First-principles data

## LiHg3 [P63/mmc]
SevenNet-l3i5 (machine-learned potential) results
unit cell volume: 184.6 Å³
number of atoms in the cell: 8

## shandite-type Ni3Sn2S2
GGA-PBEsol results
unit cell volume (hexagonal axes): 331.7 Å³
number of atoms in the cell: 21

## Na3(BF4)F2 [P21/m]
r²SCAN+rVV10 results
unit cell volume: 236.4 Å³
number of atoms in the cell: 20

## A15 Ti3Ir [Pm-3n]
GGA-PBE results
unit cell volume: 126.2 Å³
number of atoms in the cell: 8
volume per atom: 15.77 Å³

## Au4Al [I4/m]
PET-OMAD-S (machine-learned potential) results
unit cell volume: 164.5 Å³
number of formula units Z: 2

## La17Sc6WO36 [P1]
HSE06 results
unit cell volume: 966.6 Å³
number of formula units Z: 1

## Y2HfO5 [P-1]
r²SCAN results
unit cell volume (48 atoms): 665.3 Å³

## Cd3STe2 [P63mc]
GGA-PBEsol results
unit cell volume (Z = 2): 370.1 Å³
volume per atom: 30.84 Å³